Computed values

When tetragonal LuFe<sub>4</sub>P<sub>2</sub> in P4<sub>2</sub>/mnm, no. 136 (double counting: fixed, kelvin: 600) is calculated with PBEsol+DMFT at 600 K with a fixed double counting, the magnetic ions' share of the states at the poorer edge of the gap by DMFT, taken as 0 if there is no gap or a wide band sets it is 0.0 %.

When anti-PbO-type cobalt(II) selenide (double counting: fixed, kelvin: 600) is calculated with PBEsol+DMFT at 600 K with a fixed double counting, the magnetic ions' share of the states at the poorer edge of the gap by DMFT, taken as 0 if there is no gap or a wide band sets it is 0.0 % and the mean lasting moment of the Co atoms by DMFT is 0.5 μB.

When MnTcO3 in R-3 (double counting: following, kelvin: 600) is calculated with PBEsol+DMFT at 600 K, the magnetic ions' share of the states at the poorer edge of the gap by DMFT, taken as 0 if there is no gap or a wide band sets it is 53 %.

When tetragonal K<sub>2</sub>Ti<sub>2</sub>Bi<sub>2</sub>O in I4/mmm, no. 139 (double counting: fixed, kelvin: 600) is calculated with PBEsol+DMFT at 600 K with a fixed double counting, the magnetic ions' share of the states at the poorer edge of the gap by DMFT, taken as 0 if there is no gap or a wide band sets it is 0.0 %.

When orthorhombic La<sub>3</sub>Ni<sub>4</sub>Ge<sub>4</sub> in Immm, no. 71 is calculated with PBEsol+DMFT at 600 K with a fixed double counting, the magnetic ions' share of the states at the poorer edge of the gap by DMFT, taken as 0 if there is no gap or a wide band sets it is 0.0 %.

When tetragonal Mn<sub>2</sub>O(SO<sub>4</sub>) in I4<sub>1</sub>/amd, no. 141 (double counting: following, kelvin: 600) is calculated with PBEsol+DMFT at 600 K, the magnetic ions' share of the states at the poorer edge of the gap by DMFT, taken as 0 if there is no gap or a wide band sets it is 0.0 %.

When rhombohedral Co<sub>8</sub>Ni<sub>3</sub>Cu<sub>3</sub> in R-3m, no. 166 is calculated with PBEsol+DMFT at 600 K with a fixed double counting, the magnetic ions' share of the states at the poorer edge of the gap by DMFT, taken as 0 if there is no gap or a wide band sets it is 0.0 %.

We ran PBEsol+DMFT at 600 K on orthorhombic chromium dioxide in Pnma, no. 62 and found that its magnetic ions' share of the states at the poorer edge of the gap by DMFT, taken as 0 if there is no gap or a wide band sets it is 0.0 % and its mean lasting moment of the Cr atoms by DMFT is 1.9 μB.

We ran PBEsol+DMFT at 600 K with a fixed double counting on orthorhombic SmMnCoSiC in Cmc2<sub>1</sub>, no. 36 (remark: 4f levels left out) and found that its magnetic ions' share of the states at the poorer edge of the gap by DMFT, taken as 0 if there is no gap or a wide band sets it is 0.0 %.

We ran PBEsol+DMFT at 600 K with a fixed double counting on Ti2FeRh in Fm-3m (double counting: fixed, kelvin: 600) and found that its magnetic ions' share of the states at the poorer edge of the gap by DMFT, taken as 0 if there is no gap or a wide band sets it is 0.0 %.

When spinel Cu<sub>2</sub>GeO<sub>4</sub> (double counting: following, kelvin: 600) is calculated with PBEsol+DMFT at 600 K, the magnetic ions' share of the states at the poorer edge of the gap by DMFT, taken as 0 if there is no gap or a wide band sets it is 45 %.

We ran PBEsol+DMFT at 600 K with a fixed double counting on hexagonal lithium iron arsenide in P-62m, no. 189 (double counting: fixed, kelvin: 600) and found that its magnetic ions' share of the states at the poorer edge of the gap by DMFT, taken as 0 if there is no gap or a wide band sets it is 0.0 %.

When LiNi3Ga2O8 in R-3m (double counting: following, kelvin: 600) is calculated with PBEsol+DMFT at 600 K, the magnetic ions' share of the states at the poorer edge of the gap by DMFT, taken as 0 if there is no gap or a wide band sets it is 0.0 %.

When tetragonal cobalt metaborate in I-4, no. 82 (double counting: following, kelvin: 600) is calculated with PBEsol+DMFT at 600 K, the magnetic ions' share of the states at the poorer edge of the gap by DMFT, taken as 0 if there is no gap or a wide band sets it is 88 % and the mean lasting moment of the Co atoms by DMFT is 2.9 μB.

When tetragonal lithium cobalt silicate in I-42m, no. 121 (double counting: following, kelvin: 600) is calculated with PBEsol+DMFT at 600 K, the magnetic ions' share of the states at the poorer edge of the gap by DMFT, taken as 0 if there is no gap or a wide band sets it is 77 % and the mean lasting moment of the Co atoms by DMFT is 2.9 μB.

We ran PBEsol+DMFT at 600 K with a fixed double counting on tetragonal Ti<sub>2</sub>Fe<sub>2</sub>Sn in P4/mbm, no. 127 (double counting: fixed, kelvin: 600) and found that its magnetic ions' share of the states at the poorer edge of the gap by DMFT, taken as 0 if there is no gap or a wide band sets it is 0.0 %.